Formula & Symmetry & Case & Method & Remark & Result & experiment \\
\hline
LaGeS3 & P2_1/c, No. 14 & at a temperature of 600 K & r²SCAN & - & 3rd-order/2nd-order force ratio in percent for thermal displacements with classical statistics 25; four-phonon share of heat-carrying phonon scattering in per cent 10; tunnelling contribution as a percentage of thermal conductivity 27 & - \\
YCoAl & Pnma & - & r²SCAN & - & electronic density of states at the Fermi level N(E_F) 0.41 per eV per atom & - \\
(010)-oriented ZnAlON surface & Pmc2_1, No. 26 & - & r²SCAN & - & surface ionization potential 5.72 eV & - \\
C20H18O2 & P-1, No. 2 & - & r²SCAN+rVV10 shifted to the HSE06 gap & - & principal index of refraction at λ = 589 nm with vibration direction 20° from c 1.66; refractive index at 589 nm for light polarized at 41° to a 1.86; real part of the refractive index at 589 nm with the electric field 52° off the b axis 1.90 & - \\
YNiAuZn & R3m, No. 160 & - & HISS & - & lowest q = 0 optical phonon frequency ν_opt (minus sign if imaginary) 90.69 1/cm & - \\
Co3SnO8 & P6_3mc, No. 186 & - & r²SCAN+U & - & average electron effective mass 7.30 m_e & - \\
Cu2ZnBr4 & P-42m, No. 111 & - & HSE & - & volume per atom 26.4 Å³ per atom & - \\
LiSb4Se7 & P-3m1, No. 164 & - & r²SCAN+rVV10 & - & bulk modulus K 37 GPa & - \\
Ca2Au4Al3Sn & P-4m2 & - & r²SCAN & - & zz component of the Ca electric-field-gradient tensor in its principal axis system 1.12 ×10²¹ V/m²; electric field gradient asymmetry η at the calcium nucleus 0.41; magnitude of C_Q(Ca) 1.11 MHz; max. NQR freq. (Ca) 0.233 MHz; zz component of the Sn electric-field-gradient tensor in its principal axis system -5.33 ×10²¹ V/m²; electric field gradient asymmetry η at the tin nucleus 0.00 & - \\
BaCu2O2 & I4_1/amd, No. 141 & Cu vacancy defect (Vac_{Cu}) & r²SCAN with HSE06 band edges & further charges may be stable & trap level E_t − E_v (0/-) 0.52 eV; trap depth E_c − E_t (0/-) 2.07 eV & - \\
orthorhombic nickel germanide (101)/indium monoselenide (0001) [P6_3/mmc] & - & - & r²SCAN+rVV10 with HSE06 band edges & this method failed a lab check: a barrier's change between two metals on one substrate & Φ_Bn 0.271 eV; Φ_Bp 0.850 eV & - \\
VMoN & P4/nmm, No. 129 & - & HSE & - & calculated bandgap energy 0.00 eV & - \\
chalcopyrite CdSiAs2 & I-42d & In on Cd's site & HSE & further charges may be stable & trap level E_t − E_v (+/0) 1.43 eV; trap depth E_c − E_t (+/0) 0.00 eV & - \\
SrInSn & P63mc & on the lattice of SrHgSn & GGA-PBEsol & - & near-Fermi-level density of states (DOS, window half-width ≈ 0.2 eV) 0.788 states/eV per atom & - \\
orthorhombic perovskite ScAlO3 & - & - & r²SCAN & - & ρ 4.29 g/cm3; decomposition energy (negative if stable) 14 meV atom⁻¹; E_coh 6.80 eV per atom & density 4.28 g/cm³ (perovskite) \\
ilmenite-type MnSnO3 & R-3, No. 148 & - & r²SCAN+U & - & modulus of rigidity (G) 56.9 GPa; E 152 GPa; Poisson ratio 0.34; ρ 6.08 g/cm3; B 155 GPa; universal elastic anisotropy (A_U) 0.63 & MnSnO3 (perovskite, Pnma): bulk modulus 196 GPa (high-pressure phase, extrapolated to zero pressure, diamond-anvil powder XRD) \\
LaY3Mn4Si4 & P4mm & - & r²SCAN & - & La 5d partial density of states at the Fermi level per eV per La atom 0.60; La 4f partial density of states at the Fermi level per eV per La atom 0.077; Y 4d partial density of states at the Fermi level per eV per Y atom 0.48; Mn 3d partial density of states at the Fermi level per eV per Mn atom 0.52; Si 3p partial density of states at the Fermi level per eV per Si atom 0.059 & - \\
TiRhSn & P6_3/mmc, No. 194 & - & r²SCAN & - & ω_p 3.37 eV; RMS Fermi velocity 3.99 ×10⁵ m/s; ρλ 18.7 ×10⁻¹⁶ Ω m²; lowest Drude plasma frequency 3.36 eV; maximum plasma energy ħω_p 3.38 eV; product of bulk resistivity and mean free path (ρ_0λ) along the optimal axis 17.4 ×10⁻¹⁶ Ω m² & - \\
MgZr4Te8 & C2/m, No. 12 & - & r²SCAN+rVV10 & - & electronic density of states at the Fermi level N(E_F) 0.40 per eV per atom & - \\
KTl2UCl8 & P2/m, No. 10 & - & r²SCAN+rVV10 shifted to the HSE06 gap & - & calculated blueshift of the absorption onset from the bandgap 0.05 eV; direct optical absorption onset E_onset at 10 μm⁻¹ 3.86 eV; 589 nm absorption coefficient due to k-conserving transitions 4.3 per μm; ideal solar cell efficiency η (thickness L = 0.5 μm, direct absorption) 22.4 % & - \\
Ba3Au2In7 & R-3m, No. 166 & - & r²SCAN & - & ρλ along the worst axis 20.2 ×10⁻¹⁶ Ω m² & - \\
Sc2WMn3 & C2/m & - & r²SCAN & - & per-atom electron population of the occupied Sc(3d) states 1.9; band center ε_3d − E_F of occupied Sc states -1.53 eV; per-atom electron population of the occupied W(5d) states 5.4; band center ε_5d − E_F of occupied W states -2.06 eV; per-atom electron population of the occupied Mn(3d) states 5.7; band center ε_3d − E_F of occupied Mn states -2.70 eV & - \\
AgZr3C2 & P6_3/mmc, No. 194 & - & PET-OMat-S (machine-learned potential) & - & lowest q = 0 optical phonon frequency ν_opt (minus sign if imaginary) 33.25 1/cm & - \\
Li3Ti3Ir3Sn2Si & Imm2, No. 44 & - & AM05 & doubtful & average electron effective mass 0.89 m_e & - \\
Ba2Ta2O7 & C2/m, No. 12 & - & r²SCAN & - & bulk-to-shear modulus ratio 3.43; longitudinal sound velocity 3.69 km/s; v_t 1.69 km/s; Debye velocity 1.90 km/s; Debye characteristic temperature 207 K; minimum lattice contribution to the thermal conductivity 0.53 W/(m K) & - \\
Cs2Al2Si3S10 & Fdd2, No. 43 & - & r²SCAN+rVV10 & - & volume per atom 26.6 Å³ per atom & - \\
NaLiBe2Sb2 & P-3m1, No. 164 & - & MACE-MPA-0 (machine-learned potential) & - & E_form -0.19 eV per atom & - \\
V4AuInC2 & P-6m2, No. 187 & - & r²SCAN & - & electronic density of states at the Fermi level N(E_F) 0.57 per eV per atom & - \\
MgCdHg2Se4 & I-42m, No. 121 & - & LDA & - & volume per atom 27.4 Å³ per atom & - \\
LaSc5Al4 & P4/mmm, No. 123 & - & GGA-PBEsol & - & near-Fermi-level density of states (DOS, window half-width ≈ 0.2 eV) 0.589 states/eV per atom; Hill shear modulus 40.62 GPa; VRH-averaged elastic modulus E 100.7 GPa; C11 94.53 GPa; C12 44.98 GPa; C13 54.94 GPa & - \\
Rb3AsSe4 & Pnma, No. 62 & at a temperature of 300 K & r²SCAN+rVV10 & - & κ_ph 0.37 W/(m K); lattice thermal conductivity without isotope scattering 0.37 W/(m K); lattice thermal conductivity including grain-boundary scattering (100 nm grains) 0.33 W/(m K); lattice contribution to the thermal diffusivity 0.31 mm²/s; volumetric heat capacity at constant volume 1.18 MJ/(m³ K); mode-heat-capacity-weighted average anharmonic linewidth as a percentage of frequency 5.2 & - \\
roterbärite (BiCuPdSe3) & - & Se vacancy defect (Vac_{Se}), position 4a, x/a = 0.23, y/b = 0.13, z/c = 0.91 & r²SCAN with HSE06 band edges & further charges may be stable & ZPL energy for electron capture by the +1 charge state 0.71 eV; E_rel (e⁻ capture at q = +1) 0.46 eV; average phonon energy ⟨ħω⟩ for electron trapping at a defect of charge +1 5 meV; lower limit on the Huang–Rhys factor for electron capture by a center of charge +1 93.8; classical barrier for nonradiative electron capture in the +1 charge state 0.03 eV & - \\